tin(II) chloride fluoride (R-3, rhombohedral) / r²SCAN+rVV10 / calculated minimum vertical gap between the valence and conduction bands 3.66 eV
HfAlCN (R3m, rhombohedral) / MACE-MPA-0 (machine-learned potential) (remark: without LO-TO splitting) / maximum zone-center phonon frequency (no LO-TO splitting) 645 cm-1
CuZrS2 (P3m1) / r2SCAN / density 5.02 g/cm^3 / energy above the convex hull of competing phases 163 meV atom⁻¹ / cohesive energy 5.06 eV/atom / DOS at E_F 0.57 per eV per atom
ZnCd2S2Se (I-4m2, tetragonal) / PBEsol / lowest optical-branch frequency at the BZ center (negative for an imaginary mode) 41.05 cm-1 / orientation-averaged phonon thermal conductivity at room temperature 5.848 W m⁻¹ K⁻¹ / basal-plane (⊥ c) lattice thermal conductivity at room temperature 6.586 W m⁻¹ K⁻¹ / orientation-averaged phonon thermal conductivity at room temperature for isotopically pure material 5.996 W m⁻¹ K⁻¹
Al2AsSb (P-4m2, tetragonal) / rSCAN / lowest optical-branch frequency at the BZ center (negative for an imaginary mode) 86.77 cm-1
KGeBr3 (P213) / r²SCAN+rVV10 / net spin moment 0.00 Bohr magnetons per atom
SD-Li2PNO2, neutral native N interstitial (N_i), 48-atom supercell, referenced to the pure elements / SevenNet-l3i5 (machine-learned potential) / E_form 3.35 eV
δ-HAlO2 (Pmn2_1, orthorhombic), (001) biaxial strain, ε_∥ = +3%, ε_⊥ = 0 / r²SCAN+rVV10 / elastic strain energy 16.43 meV atom⁻¹ / average in-plane normal stress (+ tensile, − compressive) 12.34 GPa
C40 VSi2 (P6222) / r2SCAN / average DOS within approximately ±0.2 eV of the Fermi level 0.548 states/eV per atom
NaAgBr2 (P4/mmm), on the lattice of NaAgCl2 / HSE06@PBE / calculated band gap 2.19 eV
BiLaO2Te (P4/nmm, tetragonal) / r²SCAN+rVV10 (remark: without LO-TO splitting) / maximum zone-center phonon frequency (no LO-TO splitting) 504 cm-1
ZrHf3O8 (P-42m, tetragonal), ε_biax = +1% in the (001) plane / PBEsol / orientationally averaged electronic relative permittivity ε_r,∞ 5.263 / isotropically averaged refractive index n(λ → ∞) 2.294 / optical birefringence (extraordinary minus ordinary) -0.131
ThUO4 (I4/mcm) / r2SCAN (remark: the magnetic order is undecided) / net spin moment 0.33 Bohr magnetons per atom
AlBP2 (R3m), +1.6% uniaxial strain along [0001], other dimensions held / HSE06@PBE / calculated minimum vertical band gap 2.351 eV
SrY2Te4 (P2/m) / r²SCAN+rVV10, with polar phonons by Feynman's polaron / large-polaron mass m_pol (electrons) 0.508 m₀ / large-polaron mass m_pol (holes) 0.501 m₀
Mg3Lu (Pm-3m, cubic) / r2SCAN / density 4.25 g/cm^3 / energy above the convex hull of competing phases 23 meV atom⁻¹ / cohesive energy 2.38 eV/atom / DOS at E_F 0.71 per eV per atom